We ran r²SCAN on CaFe6As4 (space group P-6m2, no. 187) and found that its theoretical band gap is 0.00 eV.
We ran r²SCAN on karrooite (MgTi2O5) (temperature: 300, carriers: holes, doping: 19) and found that its AMSET hole mobility along the second-best axis at 300 K is 11 cm²/Vs, its Fröhlich scattering fraction for holes in the impurity-free crystal at 300 K is 90 %, its Fröhlich scattering rate for holes in the pristine material at 300 K is 37.0 per ps, its hole drift mobility μ computed using AMSET at a carrier density of 10¹⁹ cm⁻³ and 300 K is 17 cm²/Vs, its p-type conductivity at p = 10¹⁹ cm⁻³ and 300 K (AMSET) is 28 S/cm and its AMSET best-axis power factor S²σ at optimal hole doping at 300 K is 80.7 μW/(cm K²).
When MgAl2SnO6 (space group R3, no. 146) is calculated with r²SCAN (remark: doubtful), the orientationally averaged effective hole mass (harmonic average) is 1.808 m₀.
We ran r²SCAN+U on Cs5Np2F12 (space group P-1) and found that its magnetization M is 0.37 μ_B/atom.
We ran r²SCAN with HSE06 band edges on Ca-site Li (Li_Ca) in barytocalcite BaCa(CO3)2 (remark: further charges may be stable) and found that its acceptor ionization energy (-1/0) is 1.63 eV and its (-1/0) thermodynamic transition level below the conduction band edge is 5.10 eV.
We ran r²SCAN+rVV10 on the (100) surface of VW8 (space group I4/mmm) (9.4 Å film) and found that its density of states within about 0.2 eV of the Fermi energy is 0.738 states/eV per atom.
We ran PBEsol on ScMn2Si2 (space group I4/mmm, no. 139) and found that its wavenumber of the lowest-lying optical phonon at the Brillouin zone centre (negative if imaginary) is 182.9 cm-1.
We ran r²SCAN+rVV10 on Cmcm Sr2Ta2O7(010) grown on Fm-3m Mg2Ge(110) and found that its work of separation (WoS) is 0.67 J/m2, its shortest interatomic distance across the interface is 2.04 angstrom and its interface dipole (ID) is -1.75 eV.
When Lu2W2O9 (space group Cmce) is calculated with r²SCANh, of the electrons alone, at long wavelengths, the birefringence magnitude is 0.089 and the index of refraction is 1.742.
We ran r²SCAN+U on CuPd2F6 (space group P4_2/mnm, no. 136) and found that its atomic volume is 13.0 Å3/atom.
When CuAsO2 (space group C2) is calculated with r²SCAN, the max. thickness-shear k² is 2.5 %, the maximum effective transverse piezoelectric coefficient e_31,f is 0.40 C m⁻² and the largest energy harvesting figure of merit e_31,f²/ε is 2.2 GPa.
When SrInSiH (space group P3m1, no. 156) is calculated with PBEsol, the wavenumber of the lowest-lying optical phonon at the Brillouin zone centre (negative if imaginary) is 110.6 cm-1.
When Zn-site Cd (Cd_Zn) in Pd8Zn2P (space group P4/mmm, no. 123) (on 1 of 8 sublattice sites) is calculated with PBEsol, the density of states within about 0.4 eV of the Fermi energy is 0.680 states/eV per atom.
When a neutral vacant As site (Va_As) in Al4P2AsSb (space group Amm2, no. 38) (32-atom supercell) is calculated with r²SCAN+D3(BJ), the total magnetic moment per cell is 1 μ_B and the largest single-site spin moment (m_max) is 0.058 μ_B.
When BaAu (space group Cmcm, no. 63) is calculated with r²SCAN, the electronic density of states N(E_F) with SO coupling is 0.73 per eV per atom.
When LaAlTeO6 (space group P-31c, no. 163) is calculated with r²SCAN, the size of the Al NMR quadrupolar coupling C_Q is 1.14 MHz, the highest zero-field quadrupole resonance frequency of the Al nuclei is 0.343 MHz, the main component V_zz of the EFG tensor at Te is 1.92 ×10²¹ V/m², the EFG asymmetry (Te) is 0.00, the main component V_zz of the EFG tensor at O is 9.89 ×10²¹ V/m² and the EFG asymmetry (O) is 0.34.
We ran r²SCAN on TiNb3Re2B4 (space group Amm2, no. 38) (species: O2) and found that its exothermicity of the O2 uptake reaction is 8.44 eV per molecule and its O2 uptake by weight in the first reaction step is 1.7 %.
We ran HSE06 on AgCuF3 (space group P-1, no. 2) and found that its high-frequency relative permittivity is 2.79, its index of refraction is 1.67, its birefringence magnitude is 0.036, its reflectance R (hν < E_g) is 0.063 and its electronic dipole polarizability is 5.55 Å³ per formula unit.
We ran r²SCAN on Sr2Rh4IrSb3 (space group P-4m2, no. 115) and found that its elastic stiffness constant C11 is 164 GPa, its elastic stiffness constant C12 is 65.9 GPa, its elastic stiffness constant C13 is 98.2 GPa, its elastic stiffness constant C33 is 179 GPa, its elastic stiffness constant C44 is 46.0 GPa and its elastic stiffness constant C66 is 22.0 GPa.
We ran r²SCAN+rVV10 shifted to the HSE06 gap on BaAuScTe2Se (space group Cmcm, no. 63) and found that its theoretical E_onset − E_g is 0.38 eV, its lowest photon energy with direct absorption coefficient α_dir ≥ 10 μm⁻¹ is 2.36 eV, its α at 589 nm (direct transitions only) is 4.6 per μm and its ideal PCE at 0.5 μm absorber thickness (direct transitions only) is 21.5 %.
When Ba2CdAs2 (space group Cmc21) is calculated with r²SCAN with spin–orbit coupling (remark: The undoped crystal's own electrons and holes change the coefficient by 10 μV/K or more up to 10¹⁸ per cm³ at 900 K, and the second set's often at heavier doping and lower temperature too. Those values hang on the gap, and on giving electrons and holes the same relaxation time. r2SCAN usually makes a gap too narrow. HSE06 gives these bands a gap of 1.03 eV), the intrinsic carrier concentration at 600 K is 8.1e+15 per cm³ and the intrinsic carrier concentration at 900 K is 2.4e+17 per cm³.
We ran r²SCAN with HSE06's shift on amorphous GeTeS (atomic ratio Ge:Te:S = 37:25:38) (remark: a learned potential made the glass) and found that its n (λ = 1550 nm) is 3.076.
We ran r²SCAN on CaMg3Zn3 (space group P6_3/m, no. 176) and found that its shear modulus μ is 15.5 GPa, its Young's modulus is 41.4 GPa, its Poisson ratio is 0.33, its ρ is 3.58 g/cc, its bulk modulus under hydrostatic loading is 37.9 GPa and its universal elastic anisotropy (A_U) is 2.3.
When Li2MnNpO6 (space group R3, no. 146) is calculated with r²SCAN shifted to the HSE06 gap, the refractive index at 589 nm (E ⊥ c) is 2.55 and the real part of the refractive index for E ∥ c at 589 nm is 2.60.